DFT results

Task: estimate the OFR2 result for orthorhombic PdMo [Pmma] ((100) in-plane biaxial strain of +3%).
Answer: theoretical band gap 0.0 eV

Q: What does HISS give for trigonal SrSbPO$_{6}$ [P312]?
A: The theoretical band gap is 6.5 eV.

Q: What does PBE0 give for Na2Be4(B2O5)(BO3)2 [P1] (on the r2SCAN structure)?
A: The theoretical band gap is 7.6 eV.

Task: estimate the HSE03 result for tetragonal NiTiZr [P4/nmm] (at the lattice parameters of ZrTiPd).
Answer: theoretical band gap 0.0 eV